| Crystal | Symmetry | Method | Incompressibility [GPa] |
|---|---|---|---|
| Sr₂CuCrO₃S | #129 | r2SCAN | 104 |
| KBaBi | #194 | r²SCAN+rVV10 | 23 |
| Ca₂PSb₂ | #71 | PBEsol | 52 |
| Mo₆Ni₃GaN₂ | #5 | r2SCAN | 279 |
| Ba2RhP | R3m | r²SCAN+rVV10 | 23 |
| Ca₃Al₂Ge₄ | #12 | r2SCAN | 57 |
| Na₃HgBiO | #63 | r2SCAN | 30 |
| ZnPt₂Si₂ | #12 | HSE06 | 161 |